DFT results

In₃Hg₂Li₃Se₈ [P4̄, No. 81]
functional: HISS
unit cell volume: 426.0 Å³
number of formula units Z: 1

LiNiH3 [Pm-3m]
functional: r2SCAN+rVV10
unit cell volume (5 atoms): 33.07 Å³
volume per atom: 6.614 Å³

Pb3Si2C [I-4m2]
functional: r2SCAN+rVV10
unit cell volume (Z = 2): 308.2 Å³

Cd2HgZn3S6 [P3m1]
functional: PBEsol
unit cell volume: 264.6 Å³
number of formula units Z: 1